Calculated properties

Calculations on NaCaTi$_2$W$_2$Co$_4$GeAs$_5$ (001) [Pm, monoclinic] with r²SCAN yield an E$_{surf}$ of 0.80 J/m². Calculations on LaNb$_7$O$_{19}$ (10$\bar{1}$0) [P321, trigonal] with r²SCAN yield an E$_{surf}$ of 1.00 J/m². Calculations on CoPtSn$_4$ (201) [P4/mmm, tetragonal] (nonmagnetic calculation) with r²SCAN yield an E$_{surf}$ of 0.79 J/m². Calculations on Pb$_4$Zr$_3$TeO$_{13}$ (0001) [R3m, rhombohedral] with r2SCAN+rVV10 (remark: may be polar) yield an E$_{surf}$ of 1.06 J/m². Calculations on RbMnSe$_2$ (100) [I$\bar{4}$m2, tetragonal] (thickness t = 5.9 Å) with HSE (remark: doubtful: it includes the strain energy of another functional's geometry) yield an E$_{surf}$ of 0.41 J/m². Calculations on ZrMoC$_2$ (10$\bar{1}$1) [P6$_3$/mmc, hexagonal] with r²SCAN yield an E$_{surf}$ of 2.79 J/m². With r²SCAN, we obtain for PmCu$_2$BS$_4$ (001) [I$\bar{4}$2m, tetragonal] (remark: may be polar) an E$_{surf}$ of 1.12 J/m². With r²SCAN, we obtain for Rh$_7$Bi$_4$S$_4$ (20$\bar{1}$) [C2/m, monoclinic] (outermost layer a half layer of Rh, subsurface Bi) an E$_{surf}$ of 0.89 J/m². With LDA, we obtain for cubic GaSb (331) an E$_{surf}$ of 0.79 J/m². With HSE, we obtain for VB (001) [Pnma, orthorhombic] (thickness t = 8.5 Å) (remark: doubtful: it includes the strain energy of another functional's geometry) an E$_{surf}$ of 4.46 J/m². With r2SCAN+rVV10, we obtain for CuZn$_2$GaTe$_4$ (110) [I$\bar{4}$2m, tetragonal] an E$_{surf}$ of 0.47 J/m². With r²SCAN, we obtain for Cu$_5$HgSn$_2$Te$_4$Se$_4$ (001) [P2, monoclinic] an E$_{surf}$ of 0.36 J/m². With r²SCAN, we obtain for Pr$_2$Be$_2$GeO$_7$ (100) [P$\bar{4}$2$_1$m, tetragonal] (outermost layer O, subsurface Pr) an E$_{surf}$ of 1.30 J/m². Calculations on the (112) surface of beta-tin Ge [I41/amd] with r²SCAN (remark: perhaps lowered by a distortion) yield an E$_{surf}$ of 0.46 J/m². In the lab, Ge (Fd-3m) shows a surface energy of 1.06 J/m² ({111} implied). Calculations on the (001) surface of Hf2IrGe [P21/m] with r²SCAN yield an E$_{surf}$ of 1.71 J/m². Calculations on TaW$_3$ (110) [Cmcm, orthorhombic] (outermost layer TaW, subsurface 2 W) with r²SCAN yield an E$_{surf}$ of 3.64 J/m².